Calculated properties

Ga2SiS (space group R3m) | DFT (r2SCAN) | net magnetic moment 0.00 μB per atom